Computed values

ordered Ga0.5Al0.5BN2 (space group R3m), at 9 GPa by r2SCAN meta-GGA → lowest Γ-point phonon frequency excluding acoustic modes (imaginary reported as negative) 124.7 cm-1, average κL at 300 K 39.83 W/m-K, κph(300 K) perpendicular to the c axis 47.57 W/m-K, average lattice thermal conductivity of the isotopically pure crystal at 300 K 41.59 W/m-K
BiSnF7 (space group P2_1/c) by r2SCAN meta-GGA → hull distance 0.0 meV/atom, cohesive energy 3.98 eV per atom, density 5.48 g/cm3, formation energy per atom including spin-orbit coupling -2.605 eV per atom
Ta2ZnAl3 (space group P6_3/mmc) by r2SCAN meta-GGA → electric field gradient Vzz at Ta -12.0 ×10²¹ V/m², η of the EFG at Ta 0.00, absolute value of the nuclear quadrupole coupling constant of tantalum 923 MHz, highest-frequency Ta NQR line 198 MHz, electric field gradient Vzz at Zn 2.17 ×10²¹ V/m², η of the EFG at Zn 0.00
AgScS2 (space group R3m) by r2SCAN shifted to the HSE06 gap → computed onset–gap separation (E_onset − E_gap) 0.94 eV, E_onset (direct absorption, α = 10/μm) 3.23 eV, α_direct at λ = 589 nm 0.00 per μm, ideal solar cell efficiency η (thickness L = 0.5 μm, direct absorption) 2.1 %
TiCu9In2 (space group R-3m), Pb_In defect, substitution level 1/8 by r2SCAN meta-GGA (remark: doubtful) → energy of substitution 0.82 eV
Ba2FeSbS5 (space group Pnma), (011) face, terminated by BaS over SbS2, from the bulk band edges by r2SCAN+rVV10 → surface ionization potential 4.57 eV
CaSn3Te4 (space group I4/mmm) by r2SCAN+rVV10 → band center ε_5p − E_VBM of occupied Te states -3.06 eV
Pt3Ge (101) (I4/mcm)/Xe (111) (Fm-3m) by r2SCAN+rVV10 (remark: this method failed a lab check: work of separation) → work of separation W_sep 0.277 J/m2
ordered Si0.5Ge0.125Sn0.375 (space group P-43m) by BLYP → bulk modulus K 45 GPa
SrLa2In9 (space group P4/mmm) by r2SCAN meta-GGA → volume per atom 27.3 Å^3/atom
In2Al (space group I4/mcm) by optB88-vdW → D(E) averaged from about 0.2 eV below to about 0.2 eV above EF 0.417 states/eV per atom
NiRh4Zn5 (space group P4/mmm) by r2SCAN meta-GGA → Drude plasma frequency in the a direction 6.4 eV, plasma frequency ωp along c 4.8 eV
TlMgAlCl6 (space group P312) by HSE06 hybrid DFT → computed lowest direct bandgap 5.42 eV, computed energy gap including spin-orbit interaction 4.92 eV, computed direct gap Eg,dir with spin-orbit coupling included 4.92 eV
Sr2ZnCoO2Se2 (space group P3m1) by r2SCAN meta-GGA → per-axis rms displacement of Sr atoms from equilibrium at 298 K 0.098 Å, per-axis rms displacement of Zn atoms from equilibrium at 298 K 0.108 Å, per-axis rms displacement of Co atoms from equilibrium at 298 K 0.097 Å, per-axis rms displacement of O atoms from equilibrium at 298 K 0.100 Å, per-axis rms displacement of Se atoms from equilibrium at 298 K 0.094 Å
Na2GeN2 (space group I4/mmm), -1.5% biaxial strain in the (100) plane by CHGNet 0.3.0 (machine-learned potential) (remark: without LO-TO splitting) → top zone-centre optical mode 879 cm-1
Y3IrCu2Al3 (space group P-62m) by DFT (PBEsol) (remark: without LO-TO splitting) → top zone-centre optical mode 312 cm-1
Ir (110) (Fm-3m)/KAuO2 (001) (Pmmm), lattice match 4 by r2SCAN+rVV10 → closest atomic contact across the interface 3.12 Å, interface dipole Δ 3.22 eV
Pd2P3S (space group P2_1), (010) face by r2SCAN+rVV10 → surface energy γ 0.97 J/m2
YAg2ScO4 (space group P-3m1), electrons as charge carriers by HSE06 + spin-orbit coupling → thermoelectric power at 300 K and a carrier density of 1e+18 cm⁻³ -448 μV K⁻¹, thermoelectric power at 300 K and a carrier density of 1e+19 cm⁻³ -254 μV K⁻¹, thermoelectric power at 300 K and a carrier density of 1e+20 cm⁻³ -95 μV K⁻¹
wurtzite aluminum antimonide (space group P6_3mc), T = 600 K by r2SCAN+rVV10 → lattice thermal conductivity (κl) along [100] 18 W/m-K, lattice thermal conductivity along the b axis 18 W/m-K, lattice thermal conductivity along the c axis 18 W/m-K
CuAlSTe (space group I2_12_12_1), Sn_Al defect, substitution level 1/8 by HSE06 hybrid DFT (remark: doubtful) → computed max. energy gap near EF 0.478 eV
MgCuAuGa (space group F-43m) by r2SCAN meta-GGA → DOS at EF with SOC 0.20 per eV per atom
Sc12HfIn3 (space group P4/mmm) by r2SCAN meta-GGA → density of states at the Fermi energy 0.71 per eV per atom
LaRu2In2B (space group P4/mmm) by r2SCAN meta-GGA → electric field gradient Vzz at La -9.82 ×10²¹ V/m², η of the EFG at La 0.00, absolute value of the nuclear quadrupole coupling constant of lanthanum 48.9 MHz, highest-frequency La NQR line 10.5 MHz, electric field gradient Vzz at Ru -6.74 ×10²¹ V/m², η of the EFG at Ru 0.38
CsCl-type GdAg (space group Pm-3m) by r2SCAN meta-GGA → occupation n_5d per Gd atom 2.2, normalized first moment of the occupied Gd 5d projected density of states about EF -1.90 eV, occupation n_4f per Gd atom 7.0, normalized first moment of the occupied Gd 4f projected density of states about EF -5.90 eV, occupation n_4d per Ag atom 9.7, normalized first moment of the occupied Ag 4d projected density of states about EF -5.14 eV
SrNb2O6 (strontium metaniobate) (space group C2/m) by r2SCAN meta-GGA (remark: doubtful) → directional harmonic mean hole mass ⟨1/mh*⟩⁻¹ 1.357 m0
MgCoSi2O6 orthopyroxene by r2SCAN+U → conduction-band effective mass along a 24 m0
NbOI3 (niobium oxytriiodide) (space group C2) by r2SCAN and r2SCAN+rVV10 → refractive index for polarisation parallel to the b-axis 2.470, index of refraction (polarization at polar angle 57° from z, azimuth 0° from x) 2.577, index of refraction (polarization at polar angle 33° from z, azimuth 180° from x) 2.600
CoNiSi4 (space group P4/mmm), (100) surface, ending in NiSi2 over CoSi2 by r2SCAN meta-GGA → workfunction 5.00 eV
TlYCl4 (space group C2/c) by r2SCAN+rVV10 → energy separation ΔE to the next valence band 0.22 eV
PbGe2O6 (space group P-31m) by r2SCAN shifted to the HSE06 gap → computed onset–gap separation (E_onset − E_gap) 0.13 eV, E_onset (direct absorption, α = 10/μm) 4.07 eV, α_direct at λ = 589 nm 2.2 per μm, ideal solar cell efficiency η (thickness L = 0.5 μm, direct absorption) 23.8 %
Rb2Ag2ThSe4 (space group C2/m) by r2SCAN+rVV10 → effective mass of holes in the b direction 0.36 m0, hole effective mass along the a axis 2.3 m0, hole effective mass perpendicular to the ab plane 35 m0